Calculated properties

Task: estimate the r2SCAN+U result for NiSO4 (Pmn21) (at 600 K).
Answer: cubic anharmonic force as a percentage of the harmonic force at classical thermal displacements 18, percentage contribution of four-phonon processes to the scattering of heat-carrying phonons 12 and percentage contribution of tunneling to thermal conductivity 10

Task: estimate the r2SCAN result for orthorhombic SrPdAl (Pnma).
Answer: Re(ε) at 633 nm -4.9 and imaginary part of the dielectric function at 633 nm 14

Q: What does r2SCAN+U give for monoclinic In2UBr4Cl2 (C2/m)?
A: The formation energy relative to the convex hull is 76 meV per atom and the theoretical density is 4.45 g/cm3.

Task: estimate the r2SCAN result for orthorhombic CdGaON (Pca2_1).
Answer: Vzz(O) 3.24 ×10²¹ V/m², ηQ(O) 0.37, modulus of the oxygen nuclear quadrupole coupling e²Qq/h 2.00 MHz, position of the highest-frequency peak in the oxygen NQR spectrum 0.585 MHz, Vzz(N) -0.24 ×10²¹ V/m² and ηQ(N) 0.63

Task: estimate the HSE06 result for the Va_O-Mg_Zn associate in monoclinic IGZO (P2/m) (ordered alloy structure) (remark: shallow levels aren't counted).
Answer: highest charge state in which the defect is stable 2 e and most negative stable charge state 0 e

Q: What does r2SCAN give for orthorhombic In2SnTeO8 (Cmmm)?
A: The lowest ω_opt(Γ) (< 0 if imaginary) is 95.85 1/cm.

Q: What does HSE06 give for the point defect C_O in a-Al42.86N14.29O42.86 (at.%) (averaged over sites) (remark: this method missed its lab check in oxides; a learned potential made the glass)?
A: The vertical transition level (+2 → +1) relative to the valence band maximum is 3.69 eV, the vertical transition level (+2 → +1), depth below the conduction band minimum is 1.00 eV, the vertical transition level (+1 → 0) relative to the valence band maximum is 3.86 eV, the vertical transition level (+1 → 0), depth below the conduction band minimum is 0.71 eV, the vertical transition level (0 → +1) relative to the valence band maximum is 0.40 eV and the vertical transition level (0 → +1), depth below the conduction band minimum is 4.15 eV.

Task: estimate the r2SCAN result for trigonal TlGeAsO6 (P312).
Answer: modulus of the oxygen nuclear quadrupole coupling e²Qq/h 7.59 MHz and position of the highest-frequency peak in the oxygen NQR spectrum 2.20 MHz